Computed values

[G0W0@r²SCAN] K2SnO3 (potassium metastannate) (space group Pnma): calculated direct–fundamental quasiparticle gap difference (G₀W₀, electron–hole interaction neglected) = 0.00 eV
[G0W0@r²SCAN] Na3BiO4 (space group P2/c): calculated direct–fundamental quasiparticle gap difference (G₀W₀, electron–hole interaction neglected) = 0.09 eV